First-principles data

With r²SCAN, we obtain for orthorhombic CsLiAc$_2$O$_4$ [No. 63] a main component V$_{zz}$ of the EFG tensor at Cs of 8.30 ×10²¹ V/m², an electric field gradient asymmetry η at the cesium nucleus of 0.57, a magnitude of e²qQ/h at the Cs site of 0.689 MHz, a Cs NQR frequency ν$_{NQR}$ (highest line) of 0.143 MHz, a main component V$_{zz}$ of the EFG tensor at Li of -0.195 ×10²¹ V/m² and an electric field gradient asymmetry η at the lithium nucleus of 0.77.

Calculations on Mn2MoAl [P4/mmm] with r²SCAN yield a main component V$_{zz}$ of the EFG tensor at Mn of -0.86 ×10²¹ V/m², an electric field gradient asymmetry η at the manganese nucleus of 0.00, a magnitude of e²qQ/h at the Mn site of 6.86 MHz, a Mn NQR frequency ν$_{NQR}$ (highest line) of 2.06 MHz, a main component V$_{zz}$ of the EFG tensor at Mo of 3.82 ×10²¹ V/m² and an electric field gradient asymmetry η at the molybdenum nucleus of 0.00.

With r2SCAN+U+rVV10, we obtain for triclinic CsPbFe$_2$Cl$_8$ [No. 2] a main component V$_{zz}$ of the EFG tensor at Fe of 8.22 ×10²¹ V/m² and an electric field gradient asymmetry η at the iron nucleus of 0.35.

Calculations on monoclinic La$_2$CuAl$_2$ [No. 12] with r²SCAN yield a main component V$_{zz}$ of the EFG tensor at Cu of 1.21 ×10²¹ V/m², an electric field gradient asymmetry η at the copper nucleus of 0.95, a magnitude of e²qQ/h at the Cu site of 6.45 MHz and a Cu NQR frequency ν$_{NQR}$ (highest line) of 3.68 MHz.

Calculations on trigonal Cu$_2$Pt(NH$_3$)$_2$(CN)$_6$ [No. 164] with r2SCAN+rVV10 yield a main component V$_{zz}$ of the EFG tensor at Cu of -1.17 ×10²¹ V/m², an electric field gradient asymmetry η at the copper nucleus of 0.00, a magnitude of e²qQ/h at the Cu site of 6.24 MHz, a Cu NQR frequency ν$_{NQR}$ (highest line) of 3.12 MHz, a main component V$_{zz}$ of the EFG tensor at C of -3.83 ×10²¹ V/m² and an electric field gradient asymmetry η at the carbon nucleus of 0.02.

With r2SCAN+rVV10, we obtain for triclinic C$_{14}$H$_{14}$F$_2$N$_2$NiO$_{10}$S$_2$ [No. 2] a main component V$_{zz}$ of the EFG tensor at N of 6.61 ×10²¹ V/m², an electric field gradient asymmetry η at the nitrogen nucleus of 0.52, a magnitude of e²qQ/h at the N site of 3.27 MHz, a N NQR frequency ν$_{NQR}$ (highest line) of 2.87 MHz, a main component V$_{zz}$ of the EFG tensor at Ni of 3.95 ×10²¹ V/m² and an electric field gradient asymmetry η at the nickel nucleus of 0.57.

Calculations on monoclinic Na$_2$Er$_2$B$_2$TeO$_{10}$ [No. 14] with r²SCAN yield a main component V$_{zz}$ of the EFG tensor at Na of -1.03 ×10²¹ V/m², an electric field gradient asymmetry η at the sodium nucleus of 0.30, a magnitude of e²qQ/h at the Na site of 2.59 MHz, a Na NQR frequency ν$_{NQR}$ (highest line) of 1.31 MHz, a main component V$_{zz}$ of the EFG tensor at B of 2.68 ×10²¹ V/m² and an electric field gradient asymmetry η at the boron nucleus of 0.42.

Calculations on C11H17Br2InN4OS [P-1] with r2SCAN+rVV10 yield a main component V$_{zz}$ of the EFG tensor at In of 13.8 ×10²¹ V/m², an electric field gradient asymmetry η at the indium nucleus of 0.19, a magnitude of e²qQ/h at the In site of 257 MHz, an In NQR frequency ν$_{NQR}$ (highest line) of 42.7 MHz, a main component V$_{zz}$ of the EFG tensor at O of -17.5 ×10²¹ V/m² and an electric field gradient asymmetry η at the oxygen nucleus of 0.76.

Calculations on tetragonal Ca$_2$La$_2$In$_2$N [No. 141] with r²SCAN yield a main component V$_{zz}$ of the EFG tensor at N of 2.05 ×10²¹ V/m², an electric field gradient asymmetry η at the nitrogen nucleus of 0.00, a magnitude of e²qQ/h at the N site of 1.01 MHz and a N NQR frequency ν$_{NQR}$ (highest line) of 0.761 MHz.

With r2SCAN+U, we obtain for pyrochlore Hg$_2$Ni$_2$SF$_6$ a main component V$_{zz}$ of the EFG tensor at Ni of 0.094 ×10²¹ V/m², a magnitude of e²qQ/h at the Ni site of 0.367 MHz, a Ni NQR frequency ν$_{NQR}$ (highest line) of 0.193 MHz, a main component V$_{zz}$ of the EFG tensor at S of 0.00 ×10²¹ V/m² and a main component V$_{zz}$ of the EFG tensor at F of 6.67 ×10²¹ V/m².

With r2SCAN+U, we obtain for cubic CuFeF$_6$ [No. 225] a main component V$_{zz}$ of the EFG tensor at Cu of 0.00 ×10²¹ V/m², a main component V$_{zz}$ of the EFG tensor at Fe of 0.00 ×10²¹ V/m², a main component V$_{zz}$ of the EFG tensor at F of 18.9 ×10²¹ V/m² and an electric field gradient asymmetry η at the fluorine nucleus of 0.00.

Calculations on monoclinic SrAu$_6$Ge$_2$ [No. 12] with r²SCAN yield a main component V$_{zz}$ of the EFG tensor at Sr of -2.38 ×10²¹ V/m², an electric field gradient asymmetry η at the strontium nucleus of 0.53, a magnitude of e²qQ/h at the Sr site of 17.6 MHz, a Sr NQR frequency ν$_{NQR}$ (highest line) of 2.86 MHz, a main component V$_{zz}$ of the EFG tensor at Ge of -4.50 ×10²¹ V/m² and an electric field gradient asymmetry η at the germanium nucleus of 0.76.